First-principles data

Compound, Symmetry, Theory, Work function [eV]
(103) Hf4IrTl surface, P4/mmm, DFT-r2SCAN, 4.22
(001) BaSc4Au3In surface, P4/nmm, DFT-r2SCAN, 1.73